Simulation summary

With DFT (r2SCAN), we obtain for NaPd3H (space group Amm2) a unit cell volume of 131.5 Å³, a number of formula units Z of 2 and a volume per atom of 13.15 Å³.